First-principles data

At the HSE06+D3(BJ) level, trigonal SnO2 (P-3m1) shows a cell volume V of 38.90 Å³ and a number of formula units Z of 1. According to LAK, cubic Sr2TlTaO6 (Fm-3m) has a cell volume V of 588.6 Å³ and a number of formula units Z of 4.